First-principles data

With r2SCAN meta-GGA, we obtain for AuPO4 in C2/c a volume of the unit cell of 340.1 Å³ and a number of formula units Z of 4.
Calculations on TlGaO3 in C2/m with HSE06 hybrid DFT yield a volume of the unit cell of 265.4 Å³, a number of atoms in the cell of 20 and a volume per atom of 13.27 Å³.
Calculations on Al6P5As in C222 with GFN1-xTB (tight binding) yield a volume of the unit cell (Z = 2) of 514.6 Å³.
With SevenNet-0 (machine-learned potential), we obtain for stannic oxide (SnO2) in P4_2/nmc a volume of the unit cell (6 atoms) of 72.02 Å³.
Calculations on MoZn2Ga in P4/mmm with r2SCAN meta-GGA yield a volume of the unit cell (Z = 1) of 57.24 Å³ and a volume per atom of 14.31 Å³.
With r2SCAN meta-GGA, we obtain for FeRu6Ga5 in Cmmm a volume of the unit cell of 320.9 Å³, a number of formula units Z of 2 and a volume per atom of 13.37 Å³.
With r2SCAN meta-GGA, we obtain for ZrRhSb in F-43m a volume of the unit cell of 249.6 Å³ and a number of atoms in the cell of 12.
Calculations on K3NiPt5 in P-3m1 with r2SCAN meta-GGA yield a volume of the unit cell of 342.2 Å³, a number of formula units Z of 2 and a volume per atom of 19.01 Å³.
Calculations on LaCuF6 in R-3m with HSE06 hybrid DFT yield a volume of the unit cell (hexagonal axes, 24 atoms) of 289.0 Å³.
With r2SCAN+U, we obtain for ZnMn4Fe2O7 in C2/m a volume of the unit cell of 296.0 Å³ and a number of formula units Z of 2.
Calculations on Cu5Ag3 in I4/mmm with WC yield a volume of the unit cell of 217.2 Å³ and a number of formula units Z of 2.
With HSE06 hybrid DFT, we obtain for Mg3InGe8 in R-3m a volume of the unit cell (hexagonal axes, 36 atoms) of 780.9 Å³.
With r2SCAN meta-GGA, we obtain for Ta2W3VC6 in Cm a volume of the unit cell of 255.3 Å³, a number of formula units Z of 2 and a volume per atom of 10.64 Å³.
With r2SCAN+U, we obtain for BaCrV2O8 in P-3m1 a volume of the unit cell (12 atoms) of 181.2 Å³ and a volume per atom of 15.10 Å³.
Calculations on Nb2WCo5 in Imm2 with DFT (PBEsol) yield a volume of the unit cell of 199.1 Å³ and a number of atoms in the cell of 16.
With HSE06 hybrid DFT, we obtain for SrSnTe2 in Cm a volume of the unit cell of 286.9 Å³ and a number of formula units Z of 2.
Calculations on RaBaBi in I4/mmm with r2SCAN meta-GGA yield a volume of the unit cell (Z = 4) of 577.0 Å³.
With r2SCAN meta-GGA, we obtain for Ce2Ni3BeSi4 in P-4m2 a volume of the unit cell of 150.5 Å³ and a number of formula units Z of 1.
With r2SCAN+rVV10, we obtain for Cs2TeF6 in Fm-3m a volume of the unit cell (36 atoms) of 763.2 Å³.
With DFT (PBE), we obtain for gallium niobate (GaNbO4) in Cmmm a volume of the unit cell of 136.6 Å³ and a number of formula units Z of 2.
With DFT (PBEsol), we obtain for Cu4Zn2SiGeSe5S3 in P1 a volume of the unit cell of 316.4 Å³ and a number of atoms in the cell of 16.
Calculations on epsilon-dititanium nitride in P4_2/mnm with DFT-LDA yield a volume of the unit cell (6 atoms) of 71.03 Å³ and a volume per atom of 11.84 Å³.
Calculations on Co5Ni4CuAg2 in Cm with r2SCAN meta-GGA yield a volume of the unit cell (24 atoms) of 285.6 Å³.
Calculations on NbMo11 in Immm with DFT (PBEsol) yield a volume of the unit cell (Z = 2) of 372.0 Å³.
With DFT (PBEsol), we obtain for magnesium sulphide (MgS) in R3m a volume of the unit cell (hexagonal axes) of 676.9 Å³ and a number of formula units Z of 15.
Calculations on SrMnSi2O6 in C2/c with r2SCAN+U yield a volume of the unit cell (Z = 4) of 484.4 Å³.
Calculations on LaCrSn4 in Pmma with DFT (PBE) yield a volume of the unit cell (Z = 2) of 304.8 Å³.
Calculations on crednerite CuMnO2 with r2SCAN meta-GGA yield a volume of the unit cell of 91.60 Å³ and a number of formula units Z of 2.
Calculations on SbInSe2Te in R3m with DFT-LDA yield a volume of the unit cell (hexagonal axes) of 394.5 Å³ and a number of formula units Z of 3.
With r2SCAN meta-GGA, we obtain for beta-LiAl in Fd-3m a volume of the unit cell (Z = 8) of 253.4 Å³ and a volume per atom of 15.84 Å³.
With r2SCAN+D3(BJ), we obtain for XeC2O4F2 in C2/m a volume of the unit cell (18 atoms) of 309.3 Å³.
Calculations on NiO in P42/mmc with DFT (PBE) yield a volume of the unit cell (Z = 2) of 40.22 Å³.